Calculated properties

According to B3LYP, C2H7N3O2 (P-1) has a calculated E<sub>g</sub> of 5.5 eV.
At the DFT-HSE06 level, tetragonal AlReCr (I4mm) shows a calculated E<sub>g</sub> of 0.0 eV.
At the rVV10 level, monoclinic ordered PtS<sub>0.5</sub>Se<sub>1.5</sub> (Cm) (at 6 GPa) shows a calculated E<sub>g</sub> of 0.0 eV.
According to TASK, monoclinic ScAlO<sub>3</sub> (scandium aluminate) (P2<sub>1</sub>/m) (+3% biaxial strain in the (100) plane, other dimensions held) has a calculated E<sub>g</sub> of 6.0 eV.
At the DFT-r2SCAN level, orthorhombic Al<sub>3</sub>InP<sub>3</sub>As (Pmm2) (on the lattice of GaAl3P3As) shows a calculated E<sub>g</sub> of 1.6 eV.
At the DFT-HSE06 level, orthorhombic SnCa<sub>2</sub>Se<sub>4</sub> (Pnma) shows a calculated E<sub>g</sub> of 2.6 eV.
According to HSE06 with spin-orbit coupling, orthorhombic Cd<sub>2</sub>HgTeSe<sub>2</sub> (Imm2) has a calculated E<sub>g</sub> of 0.6 eV.
At the HISS+SOC level, a (100) film of LaNiCuSi2 (about 8 Å thick (on the ordered crystal's own axes)) shows a calculated E<sub>g</sub> of 0.0 eV.
At the DFT-HSE06 level, CaFe2NpO6 (P1) shows a calculated E<sub>g</sub> of 1.4 eV.
According to DFT-r2SCAN, DyIr2Si2 (I4/mmm) (remark: 4f levels left out) has a calculated E<sub>g</sub> of 0.0 eV.
According to DFT-HSE06, BeTe (P42/mnm) has a calculated E<sub>g</sub> of 2.7 eV. Experimentally, BeTe (zinc blende, F-43m) has a band gap of 2.8 eV (300 K, indirect, optical reflection).
At the DFT-HSE06 level, orthorhombic SnSr<sub>6</sub>Ge<sub>2</sub> (Immm) shows a calculated E<sub>g</sub> of 0.0 eV.